Formula & Space group & Theory & Remark & Result \\
\hline
orthorhombic Er5Co2Al2 & Pbam & GGA-PBE & - & cell volume (Z = 2) 395.3 Å³ \\
trigonal Mg3Si2GeN3P3 & P31m & GGA-PBEsol & - & cell volume (12 atoms) 192.5 Å³ \\
triclinic S6O18 & P-1 & r2SCAN+D4 & - & cell volume 327.1 Å³; number of atoms in the cell 24 \\
trigonal W3TiSSe7 & P3m1 & PBE+D3(BJ) & - & cell volume 237.2 Å³; number of atoms in the cell 12 \\
D022 VNi3 & - & r2SCAN+rVV10 & - & cell volume (Z = 2) 86.07 Å³ \\
CuNi2CrO6 & P-1 & r2SCAN+U & - & cell volume 422.8 Å³; number of atoms in the cell 40; volume per atom 10.57 Å³ \\
cubic Zr3Ti2TaO & Fd-3m & r²SCAN & - & cell volume 1953 Å³; number of formula units Z 16 \\
La4Ni3Pd & Pmm2 & r²SCAN & - & cell volume (8 atoms) 187.5 Å³ \\
cubic CoN & F-43m & rSCAN & - & cell volume (Z = 4) 75.33 Å³ \\
tetragonal CaFeRuAs2 & I-4m2 & r²SCAN & - & cell volume (10 atoms) 184.8 Å³ \\
trigonal NbMo3N4 & P-3m1 & GGA-PBE & - & cell volume 82.21 Å³; number of formula units Z 1 \\
tetragonal NiAgAl4 & P4/mmm & r2SCAN+rVV10 & - & cell volume (Z = 1) 99.73 Å³ \\
Hf2NiP & P21/m & r²SCAN & - & cell volume 128.7 Å³; number of atoms in the cell 8 \\
orthorhombic MgCdS2 & Pmc2_1 & r2SCAN+rVV10 & - & cell volume 189.8 Å³; number of atoms in the cell 8 \\
trigonal Na2Li8Cu19 & P-3m1 & r2SCAN+rVV10 & - & cell volume 408.9 Å³; number of formula units Z 1 \\
CaAlGaB2O7 & R3c & MACE-MPA-0 (machine-learned potential) & - & cell volume (hexagonal axes) 993.6 Å³; number of atoms in the cell 72 \\
cubic GaSb & - & MACE-MPA-0 (machine-learned potential) & - & cell volume 238.7 Å³; number of atoms in the cell 8; volume per atom 29.84 Å³ \\
tetragonal NbRu2Co & P4/mmm & r²SCAN & - & cell volume (4 atoms) 54.72 Å³ \\
Cu2B2SSe3 & C2 & r²SCAN & - & cell volume (16 atoms) 258.2 Å³ \\
tetragonal Cd2ZnTe3 & I-4m2 & LDA & - & cell volume (Z = 2) 370.6 Å³; volume per atom 30.89 Å³ \\
tetragonal Eu2ZnGe2OS6 & P-42_1m & revPBE+D3 & - & cell volume (24 atoms) 522.7 Å³ \\
monoclinic Sc4AlGaN6 & C2/m & r²SCAN & - & cell volume (Z = 2) 254.4 Å³; volume per atom 10.60 Å³ \\
tetragonal MgZrBi & P4/nmm & LAK & - & cell volume 153.8 Å³; number of formula units Z 2 \\
monoclinic CoPS & P2_1/c & PET-OMat-S (machine-learned potential) & - & cell volume (Z = 4) 163.2 Å³; volume per atom 13.60 Å³ \\
Zr5Zn & P-62m & OFR2 & - & cell volume (Z = 1) 128.1 Å³ \\
monoclinic Zr2PtSe3STe2 & Cm & r2SCAN+D3(BJ) & - & cell volume 455.0 Å³; number of atoms in the cell 18 \\
triclinic Ti7V8BO28 & P1 & r2SCAN+U & - & cell volume (44 atoms) 506.9 Å³ \\
HgAlSCl & P3m1 & r2SCAN+D3(BJ)-ATM & doubtful: it relaxed to a cell whose proportions differ from the given one's by over 8% & cell volume (4 atoms) 104.4 Å³ \\
SrPd2Ge2 & I4/mmm & MACE-MPA-0 (machine-learned potential) & - & cell volume 203.7 Å³; number of atoms in the cell 10; volume per atom 20.37 Å³ \\
orthorhombic Cd2ZnS3 & Imm2 & GGA-PBE & - & cell volume (12 atoms) 287.5 Å³ \\
Mo2C & Pbcn & SevenNet-l3i5 (machine-learned potential) & - & cell volume 151.4 Å³; number of formula units Z 4 \\
hexagonal Sc3CoAl3Si2 & P-62m & HSE06 & - & cell volume 147.2 Å³; number of formula units Z 1 \\